Calculated properties

Mg2SnSiP4 (I-4, no. 82), Al(Sn) defect, under the most favorable growth conditions for the defect
functional: r²SCAN with HSE06 band edges
remark: further charges may be stable
formation energy in the +1 charge state with the Fermi level at the valence band maximum: 1.66 eV
formation energy in the 0 charge state with the Fermi level at the valence band maximum: 1.43 eV
formation energy in the -1 charge state with the Fermi level at the valence band maximum: 1.70 eV

delafossite silver indium oxide, V(Ag) defect, in equilibrium with the competing phases the host would decompose into
functional: r²SCAN with HSE06 band edges
formation energy in the 0 charge state with the Fermi level at the valence band maximum: 2.45 eV
formation energy in the -1 charge state with the Fermi level at the valence band maximum: 2.54 eV

Ta3N5 (Cmcm), Co on Ta's site, site 4c at 0 0.2 0.25, in equilibrium with the phases into which the crystal would decompose
functional: r²SCAN with HSE06 band edges
remark: further charges may be stable
formation energy in the -4 charge state with the Fermi level at the valence band maximum: 11.12 eV

MgCdO2 (R3m, no. 160), Pm(Cd) defect, under the most favorable growth conditions for the defect
functional: r²SCAN with HSE06 band edges
remark: further charges may be stable
formation energy in the +1 charge state with the Fermi level at the valence band maximum: -1.45 eV

Sr2ScGaS5 (Cmc21), Sc on Ga's site, in the growth that favours it most
functional: r²SCAN with HSE06 band edges
remark: further charges may be stable
formation energy in the +2 charge state with the Fermi level at the valence band maximum: 0.48 eV
formation energy in the 0 charge state with the Fermi level at the valence band maximum: 0.51 eV

Ba2CaF6 (Immm, no. 71), Nd(Ca) defect, under the most favorable growth conditions for the defect
functional: r²SCAN with HSE06 band edges
remark: further charges may be stable
formation energy in the +1 charge state with the Fermi level at the valence band maximum: -7.16 eV
formation energy in the 0 charge state with the Fermi level at the valence band maximum: 0.52 eV
formation energy in the -1 charge state with the Fermi level at the valence band maximum: 8.87 eV

Ca5Ga2As6 (Pbam, no. 55), Ge(As) defect, Wyckoff position 4h (0.02, 0.41, 0.5), at the chemical potential limit most favourable to the defect
functional: r²SCAN with HSE06 band edges
remark: further charges may be stable
formation energy in the +1 charge state with the Fermi level at the valence band maximum: 0.48 eV
formation energy in the 0 charge state with the Fermi level at the valence band maximum: 0.47 eV
formation energy in the -1 charge state with the Fermi level at the valence band maximum: 0.93 eV

Cd2Ge2As3P (C2, no. 5), V(As) defect, 4c position, (x, y, z) = (0.25, 0.26, 0.72), growth chemical potentials minimizing the defect's E_form
functional: r²SCAN+rVV10 with HSE06 band edges
remark: further charges may be stable
formation energy in the +1 charge state with the Fermi level at the valence band maximum: 1.86 eV
formation energy in the 0 charge state with the Fermi level at the valence band maximum: 1.79 eV
formation energy in the -1 charge state with the Fermi level at the valence band maximum: 1.97 eV
formation energy in the -2 charge state with the Fermi level at the valence band maximum: 3.20 eV
formation energy in the -3 charge state with the Fermi level at the valence band maximum: 4.59 eV

double perovskite Ba2InSbO6, Ho(In) defect, under the most favorable growth conditions for the defect
functional: r²SCAN with HSE06 band edges
formation energy in the 0 charge state with the Fermi level at the valence band maximum: 0.03 eV

pyrochlore thulium titanate, N(O) defect, 48f site at (0.42, 0.12, 0.12), most favorable growth conditions for the defect
functional: r²SCAN with HSE06 band edges
formation energy in the +3 charge state with the Fermi level at the valence band maximum: -3.75 eV
formation energy in the +2 charge state with the Fermi level at the valence band maximum: -2.21 eV
formation energy in the 0 charge state with the Fermi level at the valence band maximum: 2.92 eV
formation energy in the -1 charge state with the Fermi level at the valence band maximum: 4.46 eV

Ba2CaAl2P4 (C2/m, no. 12), V(Ca) defect, under the most favorable growth conditions for the defect
functional: r²SCAN+rVV10 with HSE06 band edges
remark: further charges may be stable
formation energy in the +2 charge state with the Fermi level at the valence band maximum: 1.69 eV
formation energy in the +1 charge state with the Fermi level at the valence band maximum: 2.15 eV
formation energy in the 0 charge state with the Fermi level at the valence band maximum: 2.57 eV
formation energy in the -2 charge state with the Fermi level at the valence band maximum: 3.90 eV

Cs2LiAl3F12 (R-3m, no. 166), V(Li) defect, under the most favorable growth conditions for the defect
functional: r²SCAN with HSE06 band edges
remark: further charges may be stable
formation energy in the +1 charge state with the Fermi level at the valence band maximum: 2.09 eV
formation energy in the 0 charge state with the Fermi level at the valence band maximum: 1.16 eV
formation energy in the -1 charge state with the Fermi level at the valence band maximum: 4.29 eV

Sb2AsS2 (C2/m, no. 12), F(S) defect, Wyckoff 4i, x = 0.4, y = 0, z = 0.07, growth conditions giving the defect its lowest formation energy
functional: r²SCAN+rVV10 with HSE06 band edges
remark: further charges may be stable
formation energy in the +1 charge state with the Fermi level at the valence band maximum: 0.14 eV
formation energy in the 0 charge state with the Fermi level at the valence band maximum: 0.78 eV
formation energy in the -1 charge state with the Fermi level at the valence band maximum: 1.43 eV

cubic magnesium phosphide, Si(P) defect, Wyckoff 8a (0, 0, 0), at the chemical potential limit that most favors the defect
functional: r²SCAN with HSE06 band edges
formation energy in the +3 charge state with the Fermi level at the valence band maximum: 0.10 eV
formation energy in the 0 charge state with the Fermi level at the valence band maximum: 1.62 eV
formation energy in the -1 charge state with the Fermi level at the valence band maximum: 2.62 eV

zirconium titanate (P2/c, no. 13), Ti(i) defect, under the most favorable growth conditions for the defect
functional: r²SCAN with HSE06 band edges
remark: further charges may be stable
formation energy in the +4 charge state with the Fermi level at the valence band maximum: -10.90 eV
formation energy in the +3 charge state with the Fermi level at the valence band maximum: -7.69 eV
formation energy in the +2 charge state with the Fermi level at the valence band maximum: -4.26 eV
formation energy in the 0 charge state with the Fermi level at the valence band maximum: 3.25 eV

Nb2Se9 (P-1, no. 2), N(Se) defect, Wyckoff 2i, x = 0.08, y = 0.84, z = 0.17, growth conditions giving the defect its lowest formation energy
functional: r²SCAN+rVV10 with HSE06 band edges
formation energy in the +1 charge state with the Fermi level at the valence band maximum: 2.35 eV
formation energy in the 0 charge state with the Fermi level at the valence band maximum: 2.78 eV
formation energy in the -1 charge state with the Fermi level at the valence band maximum: 3.82 eV

chalcopyrite zinc tin nitride, Ni(Sn) defect, in equilibrium with the competing phases the host would decompose into
functional: r²SCAN with HSE06 band edges
formation energy in the +2 charge state with the Fermi level at the valence band maximum: 2.99 eV
formation energy in the +1 charge state with the Fermi level at the valence band maximum: 3.24 eV
formation energy in the 0 charge state with the Fermi level at the valence band maximum: 3.90 eV
formation energy in the -1 charge state with the Fermi level at the valence band maximum: 4.85 eV

witherite (BaCO3) (Pnma), O vacancy, site 8d at 0.08 0.04 0.82, in the growth that favours it most
functional: r²SCAN with HSE06 band edges
formation energy in the +2 charge state with the Fermi level at the valence band maximum: -2.52 eV
formation energy in the +1 charge state with the Fermi level at the valence band maximum: -1.04 eV
formation energy in the 0 charge state with the Fermi level at the valence band maximum: 1.48 eV
formation energy in the -1 charge state with the Fermi level at the valence band maximum: 7.35 eV

γ-Sr2GeSe4, La(Sr) defect, Wyckoff 4a (0, 0, 0), at the chemical potential limit that most favors the defect
functional: r²SCAN+rVV10 with HSE06 band edges
formation energy in the +1 charge state with the Fermi level at the valence band maximum: -1.13 eV
formation energy in the -1 charge state with the Fermi level at the valence band maximum: 3.68 eV

Ba3P2Se8 (P21/c, no. 14), As(Se) defect, Wyckoff site 4e at 0.12, 0.55, 0.15, growth conditions giving the lowest defect formation energy
functional: r²SCAN+rVV10 with HSE06 band edges
formation energy in the +3 charge state with the Fermi level at the valence band maximum: 1.71 eV
formation energy in the +2 charge state with the Fermi level at the valence band maximum: 1.59 eV
formation energy in the +1 charge state with the Fermi level at the valence band maximum: 1.67 eV
formation energy in the 0 charge state with the Fermi level at the valence band maximum: 2.50 eV
formation energy in the -1 charge state with the Fermi level at the valence band maximum: 3.37 eV

wurtzite-stannite Cu2MgSiSe4, Cr(Mg) defect, under the most favorable growth conditions for the defect
functional: r²SCAN with HSE06 band edges
remark: further charges may be stable
formation energy in the 0 charge state with the Fermi level at the valence band maximum: 0.92 eV
formation energy in the -1 charge state with the Fermi level at the valence band maximum: 2.29 eV

Na2PtSe2 (Cmc21), Se vacancy, site 4a at 0 0.05 0.26, in the growth that favours it most
functional: r²SCAN with HSE06 band edges
remark: further charges may be stable
formation energy in the +2 charge state with the Fermi level at the valence band maximum: 2.24 eV
formation energy in the 0 charge state with the Fermi level at the valence band maximum: 1.82 eV
formation energy in the -1 charge state with the Fermi level at the valence band maximum: 3.44 eV
formation energy in the -2 charge state with the Fermi level at the valence band maximum: 5.08 eV

YWN3 (P21/m, no. 11), V(W) defect, in equilibrium with the competing phases the host would decompose into
functional: r²SCAN with HSE06 band edges
formation energy in the +4 charge state with the Fermi level at the valence band maximum: 2.56 eV
formation energy in the +3 charge state with the Fermi level at the valence band maximum: 3.25 eV
formation energy in the +2 charge state with the Fermi level at the valence band maximum: 2.94 eV
formation energy in the +1 charge state with the Fermi level at the valence band maximum: 4.60 eV
formation energy in the 0 charge state with the Fermi level at the valence band maximum: 6.32 eV
formation energy in the -1 charge state with the Fermi level at the valence band maximum: 8.32 eV

magnesium orthovanadate (R-3m, no. 166), Tm(Mg) defect, under the most favorable growth conditions for the defect
functional: r²SCAN with HSE06 band edges
formation energy in the +1 charge state with the Fermi level at the valence band maximum: -1.77 eV
formation energy in the 0 charge state with the Fermi level at the valence band maximum: 2.21 eV